RPBE run on LaSbS2Br2 [P21/c] (remark: it relaxed far from the starting structure) finished: unit cell volume = 1800 Å³, number of formula units Z = 8, volume per atom = 37.50 Å³
PBEsol run on Al4CuPt [P4/mmm, #123] finished: unit cell volume = 98.62 Å³, number of formula units Z = 1
r2SCAN run on PtMnSb [F-43m, #216] finished: unit cell volume (12 atoms) = 239.8 Å³, volume per atom = 19.98 Å³
EAM (force field) run on L10 FeNi [P4/mmm, #123] finished: unit cell volume (Z = 1) = 22.67 Å³, volume per atom = 11.33 Å³
MACE-MPA-0+D3(BJ) (machine-learned potential) run on AgGdTe2 [P-42_1m, #113] finished: unit cell volume (8 atoms) = 228.5 Å³
PBEsol run on ZnSn2Sb2 [P3m1, #156] finished: unit cell volume (5 atoms) = 134.2 Å³
optB88-vdW run on HfSe2 (hafnium diselenide) [Fm-3m, #225] finished: unit cell volume = 284.0 Å³, number of atoms in the cell = 12
PBEsol run on CuMgAs [P6_3mc, #186] finished: unit cell volume = 96.79 Å³, number of formula units Z = 2
MS2 run on Rb2AgVS4 [Fddd] finished: unit cell volume = 1817 Å³, number of formula units Z = 8
GFN1-xTB (tight binding) run on In3P2As [Imm2, #44] finished: unit cell volume = 324.2 Å³, number of formula units Z = 2
PBEsol run on Hf5ZrSn2Ge [Amm2] finished: unit cell volume (18 atoms) = 373.6 Å³, volume per atom = 20.76 Å³
PBEsol run on Nb3In [P4/mmm] finished: unit cell volume (Z = 1) = 73.39 Å³
LDA run on bcc calcium finished: unit cell volume (2 atoms) = 75.44 Å³
OFR2 run on RbO4Cl [I-42m, #121] finished: unit cell volume (Z = 2) = 224.3 Å³, volume per atom = 18.69 Å³
MACE-MPA-0 (machine-learned potential) run on SbPbBiO6 [P312, #149] finished: unit cell volume = 144.8 Å³, number of atoms in the cell = 9
PET-OMat-S (machine-learned potential) run on P2S2Se [Immm] finished: unit cell volume (10 atoms) = 190.1 Å³, volume per atom = 19.01 Å³